First-principles data

bixbyite diindium trioxide, interstitial Co (Co_{i}) diffusion, charge state +2, unpaired electrons: 3 by HSE06 (remark: this method missed its lab check) -> migration barrier (in all three dimensions) 0.79 eV
anatase titanium(IV) oxide, O diffusion via vacancies, charge state +2 by r2SCAN (remark: not checked against measurements) -> migration barrier (one hop, over the second shortest distance, 2.79 Å) 1.37 eV
rhombohedral yttrium oxide fluoride, interstitial Ga (Ga_{i}) diffusion, charge state +1 by HSE06 -> migration barrier (within the (0 0 1) plane) 1.60 eV